| crystal | symmetry | functional | resultant moment per magnetic site with spin orientations relaxed [μB] |
|---|---|---|---|
| monoclinic Cs2Ag3HfF12 | C2 | r²SCAN | 0.00 |